{"formula": "Lu1 Zn3", "sg": "Cmcm, orthorhombic", "xc": "r2SCAN", "cell volume V (Z = 4) [Å³]": 279.4}
{"formula": "Al2 Sn1 Te1", "sg": "I-42d, tetragonal", "xc": "r2SCAN+rVV10", "cell volume V [Å³]": 480.2, "number of formula units Z": 4}